DFT results

Ag1 Al1 Cd2 S4 (space group No. 121), silicon incorporated on the aluminum sublattice
functional: HSE06 hybrid DFT
(+1/0) charge transition level above the VBM: 2.43 eV
donor ionization energy (+1/0): 0.04 eV

zinc-blende ZnSe (space group F-43m), Al on Zn's site
functional: HSE06 hybrid DFT
(+1/0) charge transition level above the VBM: 2.40 eV
donor ionization energy (+1/0): 0.02 eV
experiment: ZnSe (F-43m): defect level below the conduction band 26.3 meV (for Al, donor), defect level below the conduction band 25.6 meV, or 0.0256 eV (for Al, donor)

orthorhombic lead monoxide, oxygen vacancy
functional: r2SCAN+rVV10 with HSE06 band edges
remark: further charges may be stable
(+2/0) charge transition level above the VBM: 1.91 eV
(+2/0) charge transition level below the CBM: 1.05 eV

CuPt-ordered Ga2AsP (space group R3m), Si on Ga's site, site 3a at 0 0 0
functional: HSE06 hybrid DFT
(+1/0) charge transition level above the VBM: 1.84 eV
donor ionization energy (+1/0): 0.01 eV

As1 O1 Y1 Zn1 (space group No. 129), oxygen vacancy
functional: r2SCAN with HSE06 band edges
remark: further charges may be stable
(+2/+1) charge transition level above the VBM: 0.33 eV
(+2/+1) charge transition level below the CBM: 1.46 eV
(+1/0) charge transition level above the VBM: 1.09 eV
donor ionization energy (+1/0): 0.70 eV

Ca$_2$SnO$_4$ (calcium orthostannate) (space group No. 55), native tin interstitial
functional: r2SCAN with HSE06 band edges
remark: further charges may be stable
(+4/+3) charge transition level above the VBM: 2.51 eV
(+4/+3) charge transition level below the CBM: 1.98 eV
(+3/+2) charge transition level above the VBM: 2.69 eV
(+3/+2) charge transition level below the CBM: 1.80 eV
(+2/+1) charge transition level above the VBM: 3.22 eV
(+2/+1) charge transition level below the CBM: 1.28 eV

Bi2MgO4 (space group C2/m), interstitial H
functional: HSE06 hybrid DFT
(+1/-1) charge transition level above the VBM: 2.95 eV
(+1/-1) charge transition level below the CBM: 0.28 eV

Li2 Mg2 O12 S3 (space group No. 60), fluorine incorporated on the oxygen sublattice, site 8d at 0.06 0.45 0.64
functional: HSE06 hybrid DFT
(+1/-1) charge transition level above the VBM: 3.37 eV
(+1/-1) charge transition level below the CBM: 4.40 eV

C4H6AgN3 (space group No. 122), N vacancy (VN)
functional: DD-RSH-CAM
(+1/0) charge transition level above the VBM: 2.45 eV
donor ionization energy (+1/0): 3.99 eV
acceptor ionization energy (0/-1): 4.66 eV
(0/-1) charge transition level below the CBM: 1.79 eV

wurtzite aluminum nitride (space group No. 186), lanthanum incorporated on the aluminum sublattice
functional: r2SCAN with HSE06 band edges
remark: further charges may be stable
(+1/0) charge transition level above the VBM: 0.90 eV
donor ionization energy (+1/0): 4.70 eV

wittichenite BiCu$_3$S$_3$, native sulfur interstitial
functional: DD-RSH-CAM
remark: further charges may be stable
(0/-2) charge transition level above the VBM: 1.67 eV
(0/-2) charge transition level below the CBM: 0.37 eV

wurtzite GaN (space group P63mc), Li on Ga's site next to Mn on Ga's site
functional: HSE06 hybrid DFT
(+1/0) charge transition level above the VBM: 0.42 eV
donor ionization energy (+1/0): 2.78 eV
acceptor ionization energy (0/-1): 1.25 eV
(0/-1) charge transition level below the CBM: 1.95 eV
(-1/-2) charge transition level above the VBM: 1.83 eV
(-1/-2) charge transition level below the CBM: 1.36 eV